We ran GGA-PBEsol on Rb2NaLiTe2 (space group P-4m2) and found that its long-wavelength refractive index (mean over directions) is 2.105 and its birefringence (extraordinary less ordinary index) is -0.053.